Computed values

According to r2SCAN, Rb2Ba2Sr2W2O11 [C2, #5] has a ΔE vs. competing phases of 23 meV per atom. At the r2SCAN level, ThPaPt2P2 [P-6m2, #187] shows a ΔE vs. competing phases of -3 meV per atom and a D(EF) of 0.74 per eV per atom. At the vdW-DF3-opt2 level, AgIBr [P-1, #2] shows a ΔE vs. competing phases of 35 meV per atom and a D(EF) of 0.59 per eV per atom. At the r2SCAN level, Ba2PtIrN2 [P4/mmm] shows a ΔE vs. competing phases of 27 meV per atom and a D(EF) of 0.29 per eV per atom. According to r2SCAN, ZrGeO4 [I41/amd, #141] has a ΔE vs. competing phases of 20 meV per atom. According to r2SCAN+U+rVV10, LiTi2Cl6 [C2, #5] has a ΔE vs. competing phases of 29 meV per atom. At the r2SCAN+rVV10 level, K2BaAu3Sb3 [P63/mcm, #193] shows a ΔE vs. competing phases of 29 meV per atom. At the r2SCAN+rVV10 level, BiMgO(BO3) [Pnma] shows a ΔE vs. competing phases of 19 meV per atom. According to r2SCAN, YFe2AsN [Cmcm, #63] has a ΔE vs. competing phases of 27 meV per atom and a D(EF) of 0.27 per eV per atom. According to r2SCAN+rVV10, Cd3AsAt3 [Pm, #6] has a ΔE vs. competing phases of 7 meV per atom. According to r2SCAN, Ti2Ge3O10 [Cm, #8] has a ΔE vs. competing phases of 26 meV per atom. According to r2SCAN, Rh2Te3 [P-31m, #162] has a ΔE vs. competing phases of 28 meV per atom and a D(EF) of 0.72 per eV per atom. At the r2SCAN level, MnRhIr2Si2 [Pm, #6] shows a ΔE vs. competing phases of 28 meV per atom and a D(EF) of 0.41 per eV per atom. According to r2SCAN+rVV10, Ba2(OH)3I [P-62m, #189] has a ΔE vs. competing phases of 11 meV per atom. According to r2SCAN, YPd2Be2 [I4/mmm, #139] has a ΔE vs. competing phases of 60 meV per atom and a D(EF) of 0.46 per eV per atom. According to r2SCAN+U, ZnCo(SeO3)2 [P21/c, #14] has a ΔE vs. competing phases of 23 meV per atom. At the r2SCAN level, Ti4N5 [I4/m, #87] shows a ΔE vs. competing phases of 39 meV per atom. According to r2SCAN+U, Na5Cu2Ni3O10 [C2/m, #12] has a ΔE vs. competing phases of 23 meV per atom. At the r2SCAN level, ThIrSn [P-62m, #189] shows a ΔE vs. competing phases of -132 meV per atom and a D(EF) of 0.22 per eV per atom. At the r2SCAN+rVV10 level, Cs2ScIO6 [Fm-3m, #225] shows a ΔE vs. competing phases of 213 meV per atom. According to r2SCAN+rVV10, BaGeO3 [P-1, #2] has a ΔE vs. competing phases of -2 meV per atom. According to HSE06, RaAc2Sn2GeO10 [P4/mmm] has a ΔE vs. competing phases of 87 meV per atom. According to r2SCAN+rVV10, CsH [P-6m2, #187] has a ΔE vs. competing phases of 25 meV per atom. According to rev-vdW-DF2, In2(NO2)Cl5 [Amm2, #38] has a ΔE vs. competing phases of 77 meV per atom. According to r2SCAN, In3PH2Te3 [P1, #1] has a ΔE vs. competing phases of 77 meV per atom. According to r2SCAN, TiTa2Ni2C3 [I4/mmm] has a ΔE vs. competing phases of 59 meV per atom. At the r2SCAN+U+rVV10 level, K3Fe2Cl9 [C2, #5] shows a ΔE vs. competing phases of 1 meV per atom. According to r2SCAN+U, Bi2FeAlO6 [C2/m] has a ΔE vs. competing phases of 30 meV per atom. According to r2SCAN, Co3Ni3Pt2 [R-3m, #166] has a ΔE vs. competing phases of 22 meV per atom and a D(EF) of 0.84 per eV per atom. According to r2SCAN, Zr2Pd3CuIn2 [R3m, #160] has a ΔE vs. competing phases of 8 meV per atom. According to HSE06+D3, Zr3Po3Cl14 [P2, #3] has a ΔE vs. competing phases of 27 meV per atom. At the r2SCAN+U level, Cr4O5(OH)3 [Pm, #6] shows a ΔE vs. competing phases of 11 meV per atom and a D(EF) of 0.06 per eV per atom.